When In3Bi2 (space group C2/m) is calculated with HSE, the V/N is 32.7 A^3/atom.
We ran r2SCAN+U on BaYZn3CoO7 (space group Cmc21) and found that its largest magnetic moment from the spin density integrated over an atomic sphere is 2.82 μB and its stabilization energy of the best altermagnetic state over the best competing magnetic state is -5.8 meV per magnetic atom.
When L12 HfPt3 (space group Pm-3m) is calculated with DFT-LDA, the softest optical mode frequency at q = 0 (negative if unstable) is 118.9 cm⁻¹.
We ran r²SCAN on Sb2OSe2 (space group C2/m) and found that its band gap Eg neglecting spin-orbit coupling (r2SCAN) is 1.10 eV.
When Ba5Pd2Sb (space group I4/mcm) is calculated with r²SCAN, the compression modulus is 25 GPa.
We ran r2SCAN+U on LaCe3Ti4O12 (space group Pm) and found that its average partial charge on lanthanum by Bader partitioning is 2.12 e, its average partial charge on cerium by Bader partitioning is 2.10 e, its average partial charge on titanium by Bader partitioning is 2.05 e and its average partial charge on oxygen by Bader partitioning is -1.38 e.
We ran HSEsol on Na3Li3BeS4 (space group P63mc) and found that its magnetic moment per atom is 0.00 μB/atom.
When Hf2AuGa3 (space group Cm) is calculated with r²SCAN, the Re εr at 633 nm wavelength is 6.4 and the imaginary part of the dielectric constant at a wavelength of 633 nm is 20.